Calculations on Cu3PSe4 (copper selenophosphate) (P-43m, #215) with PET-MAD-S 1.6 (machine-learned potential) yield a cell volume V (Z = 1) of 163.9 Å³.
Calculations on Pd2Ru2GeSi (P-6m2, #187) with PBEsol yield a volume of the conventional unit cell of 82.26 Å³ and a number of atoms in the cell of 6.
Calculations on Mg2ZnTe3 (Cc, #9) with r2SCAN yield a volume of the conventional unit cell of 768.0 Å³ and a number of atoms in the cell of 24.
Calculations on TiMo3S8 (Imm2) with LDA yield a unit cell volume (Z = 2) of 404.9 Å³.
With r2SCAN, we obtain for D019 MgCd3 (P63/mmc) a unit-cell volume of 167.4 Å³ and a number of atoms in the cell of 8.
With r2SCAN, we obtain for SrLaRu2Ge2 (P4mm) a conventional cell volume (Z = 1) of 136.6 Å³ and a volume per atom of 22.76 Å³.
With PBEsol, we obtain for MnNi2Ga (P4/mmm, #123) (remark: not the ground state) a unit-cell volume (4 atoms) of 46.83 Å³.
Calculations on NaCaYCdF8 (Pmmm) with r2SCAN yield a unit cell volume (Z = 1) of 157.7 Å³.
Calculations on ordered W0.5Mo0.5Si2 (Cmmm, #65) with PBEsol yield a unit cell volume (12 atoms) of 160.0 Å³ and a volume per atom of 13.33 Å³.
Calculations on MoV2C2 (R-3m, #166) with AM05 yield a cell volume V (hexagonal axes, Z = 3) of 157.9 Å³.
Calculations on Y3Cd2Ag (P4/mmm, #123) with WC yield a unit cell volume of 146.0 Å³ and a number of formula units Z of 1.
With revTPSS, we obtain for Mg3PdAl3Ge2 (P-62m, #189) a cell volume (Z = 1) of 155.6 Å³.